{"formula": "Rb", "sg": "Im-3m", "xc": "rev-vdW-DF2", "unit cell volume (2 atoms) [Å³]": 173.9, "volume per atom [Å³]": 86.97}
{"formula": "Nb3MoS4Se4", "sg": "Pm", "xc": "PBE+D3(BJ)", "unit cell volume [Å³]": 235.5, "number of atoms in the cell": 12}
{"formula": "Y3Sc2In3N8", "sg": "Cm", "xc": "PET-OMAD-S (machine-learned potential)", "unit cell volume [Å³]": 411.4, "number of formula units Z": 2, "volume per atom [Å³]": 12.86}
{"formula": "niobium(IV) telluride", "sg": "P6_3/mmc", "xc": "r²SCAN", "unit cell volume (6 atoms) [Å³]": 175.6}